{"compound": "Cu2AgSbO4", "space_group": "Pm", "method": "PET-OMat, harmonic, on a structure that the potential relaxed and DFT didn't", "minimum optical mode frequency at Γ from a machine-learning force field (MLFF, imaginary modes negative) [cm^-1]": 8, "MLIP highest zone-center phonon frequency without the non-analytical correction [cm^-1]": 668, "lowest phonon frequency at cell-doubling wavevectors from a machine-learning potential (negative if imaginary) [cm^-1]": 4, "largest imaginary phonon frequency from a machine-learning potential (given as negative, 0 if none) [cm^-1]": 0, "upper limit of the phonon spectrum predicted by an ML potential [cm^-1]": 671, "average phonon frequency from a machine-learning interatomic potential [cm^-1]": 297}
{"compound": "SnNiSb2S6", "space_group": "C2/m", "method": "PET-OMat, harmonic, on a structure that the potential relaxed and DFT didn't", "minimum optical mode frequency at Γ from a machine-learning force field (MLFF, imaginary modes negative) [cm^-1]": 37, "MLIP highest zone-center phonon frequency without the non-analytical correction [cm^-1]": 303, "lowest phonon frequency at cell-doubling wavevectors from a machine-learning potential (negative if imaginary) [cm^-1]": 19, "largest imaginary phonon frequency from a machine-learning potential (given as negative, 0 if none) [cm^-1]": 0, "upper limit of the phonon spectrum predicted by an ML potential [cm^-1]": 319, "average phonon frequency from a machine-learning interatomic potential [cm^-1]": 169}